[r2SCAN] Ni12Al3Ge (P4/mmm): net moment = 0.19 μB per atom
[r2SCAN] AlLi3As2 (Ibam): elastic constant (C11) = 54.4 GPa, elastic constant (C12) = 17.2 GPa, elastic constant (C13) = 30.7 GPa, elastic constant (C22) = 83.4 GPa, elastic constant (C23) = 15.8 GPa, elastic constant (C33) = 58.5 GPa
[r2SCAN with HSE06 band edges] Mg3P2 (Ia-3), Si substituting for P, site 8a at 0 0 0: unpaired electrons (charge +3) = 0.00, unpaired electrons (charge +1) = 2, unpaired electrons (charge 0) = 1, unpaired electrons (charge -1) = 0.00
[r2SCAN] GaZn2La (Amm2): interband ε2 (3 eV) = 14, interband ε2 (5 eV) = 7.2